When palladium incorporated on the tungsten sublattice in 2H-WSe₂ is calculated with r²SCAN+rVV10 with HSE06 band edges, the unpaired electrons (charge -1) is 1.
When tetragonal PbSiS₄ (I-4) is calculated with DFT-r2SCAN, the hole mass (harmonic mean over directions) is 0.755 m_e, the shear modulus (Hill average) is 10.85 GPa, the Young's modulus (Hill average) is 27.12 GPa, the elastic constant C11 is 32.08 GPa and the elastic constant C12 is 1.73 GPa.
We ran DFT-HSE06 on monoclinic GeClBr (C2/m) (under 4 GPa) and found that its calculated band gap is 2.92 eV.
When Mg vacancy in MgCdTe2 (Pmn21) is calculated with r²SCAN+rVV10 with HSE06 band edges (remark: further charges may be stable), the zero phonon line (electron capture at charge -1) is 1.31 eV, the relaxation energy (electron capture at charge -1) is 0.36 eV, the mean phonon energy (electron capture at charge -1) is 21 meV, the lower bound on the Huang Rhys factor (electron capture at charge -1) is 17.4, the classical barrier to nonradiative capture (electron capture at charge -1) is 0.62 eV and the emission peak if radiative (electron capture at charge -1) is 0.95 eV.
When cubic CeRu₄As₁₂ (Im-3) is calculated with DFT-HSE06, the sizes of the largest moments within atomic spheres (Ce) is 1.01 μB.
We ran DFT-r2SCAN on tetragonal Ca₂Pd₅Cu₂Ge (P4/mbm) and found that its electrons per atom (filled shells, Ge 4p) is 2.9 and its band centre from the Fermi level (filled shells, Ge 4p) is -3.13 eV.
When cubic TiTaW₂ (F-43m) is calculated with HISS, the density of states within about 0.4 eV of the Fermi level is 0.821 states/eV per atom.
We ran DFT-r2SCAN on tetragonal HfFeCoB₂ (I-4m2) and found that its Curie Weiss temperature is 190 K.
When K3GaH2F4 (C2/m) is calculated with DFT-r2SCAN, the volume is 15.8 Å³ per atom.
When rhombohedral GaRhF₆ (R-3) (300 K) is calculated with DFT-r2SCAN, the frequency below which heat is carried (50%) is 76 cm-1 and the frequency below which heat is carried (90%) is 164 cm-1.
We ran DFT-r2SCAN on La2PtGa10 (I4/mmm) and found that its interband ε2 (0.5 eV) is 96, its interband ε2 (0.75 eV) is 55, its interband ε2 (1 eV) is 36, its interband ε2 (1.25 eV) is 31, its interband ε2 (1.5 eV) is 31 and its interband ε2 (2 eV) is 29.
When monoclinic Zr₃S₄Se₂ (C2/m) is calculated with rVV10, the volume is 24.2 Å³ per atom.
We ran DFT-r2SCAN on orthorhombic Sr₃Ag₃Al₈ (Immm) and found that its nearest neighbours (Ag–Al) is 2.66 Å, its nearest neighbours (Al–Al) is 2.75 Å and its nearest neighbours (Sr–Al) is 3.24 Å.
We ran DFT-r2SCAN on tetragonal ScHf₄Rh₅ (P4/mmm) and found that its mean Bader basin volume (Sc) is 10.4 Å³, its mean Bader basin volume (Hf) is 13.2 Å³ and its mean Bader basin volume (Rh) is 21.6 Å³.
We ran DFT-r2SCAN on rhombohedral Zr₆CBi (R-3) and found that its mean interband ε2 from 800 to 2500 nm is 37.
When Li on Mg's site in Mg2In2Se5 (P-3m1) is calculated with r²SCAN+rVV10 with HSE06 band edges, the transition level above valence band (0/-1) is 0.50 eV and the transition level below conduction band (0/-1) is 0.95 eV.